DFT results

Q: What does r2SCAN give for LaTiGe (I4/mmm)?
A: The Re εr at 633 nm wavelength is 5.0 and the imaginary part of the dielectric function at 633 nm is 17.

Task: estimate the r2SCAN+rVV10 result for Ba6Pt2As (C2/m, No. 12).
Answer: slope of ln(magnetic moment) vs. ln(volume) -3.49 and bulk modulus (K) 12.6 GPa